{"compound": "monoclinic CaSnTe₂", "space_group": "C2/m", "method": "DFT (PBEsol)", "unit cell volume (8 atoms) [Å³]": 250.4, "volume per atom [Å³]": 31.30}
{"compound": "trigonal F₆TcTl₂", "space_group": "P3̄m1", "method": "r2SCAN+rVV10", "unit cell volume (Z = 1) [Å³]": 143.1}
{"compound": "trigonal Au₈BaGe₈LaSc₆", "space_group": "P3", "method": "r2SCAN meta-GGA", "unit cell volume (Z = 3) [Å³]": 1472}
{"compound": "Sc2Ti5B6N4", "space_group": "R-3m", "method": "DFT (PBE)", "unit cell volume (hexagonal axes) [Å³]": 480.4, "number of atoms in the cell": 51}
{"compound": "orthorhombic AsCdP", "space_group": "I2₁2₁2₁", "method": "DFT (PBEsol)", "unit cell volume [Å³]": 277.6, "number of atoms in the cell": 12, "volume per atom [Å³]": 23.13}
{"compound": "rhombohedral sodium manganese trichloride", "space_group": "R3̄", "method": "r2SCAN+rVV10", "unit cell volume (hexagonal axes, Z = 6) [Å³]": 680.4}
{"compound": "trigonal Co₄TaW", "space_group": "P3̄m1", "method": "DFT (PBE)", "unit cell volume (12 atoms) [Å³]": 147.8, "volume per atom [Å³]": 12.32}
{"compound": "rhombohedral FIrSe", "space_group": "R3m", "method": "vdW-DF3-opt1", "unit cell volume (hexagonal axes, Z = 3) [Å³]": 153.7}
{"compound": "monoclinic CuIn₂Pd₈", "space_group": "C2/m", "method": "r2SCAN meta-GGA", "unit cell volume (Z = 2) [Å³]": 341.2}
{"compound": "hexagonal AgSi₂Y₃Zn₃", "space_group": "P6̄2m", "method": "r2SCAN meta-GGA", "unit cell volume [Å³]": 174.5, "number of formula units Z": 1}
{"compound": "cubic RuSbTcTi", "space_group": "F4̄3m", "method": "r2SCAN+rVV10", "unit cell volume (Z = 4) [Å³]": 257.4}
{"compound": "Mg3Cd3Pt4Au2", "space_group": "I4/mmm", "method": "HSE06 hybrid DFT", "unit cell volume (24 atoms) [Å³]": 408.0}
{"compound": "rhombohedral AsBiMn₂O₆", "space_group": "R3", "method": "CHGNet 0.3.0 (machine-learned potential)", "unit cell volume (hexagonal axes, 30 atoms) [Å³]": 402.1, "volume per atom [Å³]": 13.40}
{"compound": "monoclinic HfO₅W", "space_group": "Pm", "method": "r2SCAN meta-GGA", "unit cell volume (14 atoms) [Å³]": 180.7}
{"compound": "rock-salt hafnium mononitride", "method": "optB88-vdW", "unit cell volume (Z = 4) [Å³]": 93.01}
{"compound": "orthorhombic O₆SbTeTl", "space_group": "Imma", "method": "r2SCAN+rVV10", "unit cell volume (Z = 4) [Å³]": 521.6}
{"compound": "monoclinic Al₅Rh₂Ti", "space_group": "Cm", "method": "r2SCAN meta-GGA", "unit cell volume [Å³]": 237.0, "number of formula units Z": 2}
{"compound": "rhombohedral iron sesquioxide", "space_group": "R3̄c", "method": "rigid-ion Morse (force field)", "unit cell volume (hexagonal axes) [Å³]": 285.1, "number of formula units Z": 6}
{"compound": "tetragonal CoHPSr", "space_group": "P4/nmm", "method": "r2SCAN meta-GGA", "unit cell volume [Å³]": 127.2, "number of formula units Z": 2}
{"compound": "monoclinic Ca₄Si₂Sr", "space_group": "C2/c", "method": "r2SCAN meta-GGA", "unit cell volume [Å³]": 906.1, "number of formula units Z": 4}
{"compound": "C15 Pt₂Tm", "method": "PBE+D3", "unit cell volume (Z = 8) [Å³]": 432.7}
{"compound": "TlNbOCl4", "space_group": "C2", "method": "r2SCAN+rVV10", "unit cell volume [Å³]": 333.3, "number of formula units Z": 2}
{"compound": "WRh2Al", "space_group": "P4/mmm", "method": "AM05", "unit cell volume (Z = 1) [Å³]": 55.15}
{"compound": "Pt3Fe", "space_group": "C2/m", "method": "EAM (force field)", "unit cell volume [Å³]": 110.9, "number of atoms in the cell": 8, "volume per atom [Å³]": 13.86}